With r2SCAN+U, we obtain for A-site-ordered perovskite DyCu3Fe4O12 a nearest neighbours (Cu–O) of 1.86 Å, a nearest neighbours (Fe–O) of 1.99 Å and a nearest neighbours (Dy–O) of 2.57 Å.